First-principles data

cubic ZrN by DFT-PBEsol => unit cell volume 94.46 Å³, number of formula units Z 4, volume per atom 11.81 Å³
rock-salt TiN by vdW-DF-cx => unit cell volume 75.55 Å³, number of formula units Z 4
Cs4CdPb3Br12 (#229) by DFT-PBEsol => unit cell volume (Z = 2) 1542 Å³, volume per atom 38.54 Å³
NaB9As2P8 (#21) by DFT-r2SCAN => unit cell volume 1035 Å³, number of formula units Z 4
Ti2N2S (P-3m1) by DFT-PBEsol => unit cell volume 59.25 Å³, number of formula units Z 1
Zn26SnS27 (#216) by r2SCANh => unit cell volume (216 atoms) 4324 Å³
PbCdSTe (#160) by DFT (LDA) => unit cell volume (hexagonal axes) 363.2 Å³, number of formula units Z 3, volume per atom 30.26 Å³
Li3SnSb3Te7 (R3) by DFT-r2SCAN => unit cell volume (hexagonal axes, Z = 3) 1241 Å³
CaS2 (#71) by DFT-r2SCAN => unit cell volume 141.2 Å³, number of formula units Z 2
Nb2Cr2C3 (C2/m) by DFT-r2SCAN => unit cell volume (Z = 2) 155.7 Å³
Ge3SnSi2N8 (#6) by DFT-PBEsol => unit cell volume 173.5 Å³, number of atoms in the cell 14, volume per atom 12.39 Å³
Pb5SSe2Te2 (R3m) by DFT-PBEsol => unit cell volume (hexagonal axes) 891.6 Å³, number of atoms in the cell 30
Mg3Ni3PdO8 (#166) by r2SCAN+U => unit cell volume (hexagonal axes, Z = 3) 446.8 Å³, volume per atom 9.930 Å³
LiCu3ZrS4 (#215) by DFT-r2SCAN => unit cell volume 175.1 Å³, number of atoms in the cell 9
Ti2Au (#139) by DFT-HSE06 => unit cell volume 101.4 Å³, number of formula units Z 2, volume per atom 16.90 Å³
BiGa(BO3)2 (#148) by DFT-HSE06 => unit cell volume (hexagonal axes) 318.0 Å³, number of formula units Z 3
NiSiS3 (#12) by rVV10 => unit cell volume (20 atoms) 400.2 Å³, volume per atom 20.01 Å³
Gd2NiSb4 (P-4m2) by r2SCAN+rVV10 => unit cell volume 174.7 Å³, number of atoms in the cell 7
BaIn2Sn4 (Cc) by DFT-PBE => unit cell volume 1016 Å³, number of formula units Z 4
monoclinic Cu2SiS3 (Cc) by DFT-PBEsol => unit cell volume (24 atoms) 410.1 Å³
CdTiO3 (#140) by optPBE-vdW => unit cell volume (20 atoms) 229.9 Å³
ScGa2 (Cmcm) by HSEsol => unit cell volume (Z = 4) 214.9 Å³
ErBiO4 (#13) by DFT-r2SCAN => unit cell volume (Z = 2) 153.7 Å³, volume per atom 12.81 Å³
Y2Cu3AlGe4 (#115) by DFT-r2SCAN => unit cell volume 172.8 Å³, number of formula units Z 1
Ag2CuIn (#187) by PET-OMAD-S (machine-learned potential) => unit cell volume (4 atoms) 67.94 Å³, volume per atom 16.98 Å³
CaMgGa3 (#119) by DFT-r2SCAN => unit cell volume (Z = 2) 206.2 Å³
PtPb2 (#225) by LDA+SOC => unit cell volume (12 atoms) 291.2 Å³
SrI2 (#166) by rev-vdW-DF2 => unit cell volume (hexagonal axes) 407.4 Å³, number of atoms in the cell 9
RbAuC2 (#123) by AM05 => unit cell volume (Z = 1) 107.8 Å³
Cd2Zn8Te3S3Se4 (#6) by DFT (LDA) => unit cell volume 465.5 Å³, number of atoms in the cell 20
TlAc(BO3)2 (#15) by DFT-r2SCAN => unit cell volume (Z = 4) 523.2 Å³
SrC2 (#2) by DFT-r2SCAN => unit cell volume 57.36 Å³, number of atoms in the cell 3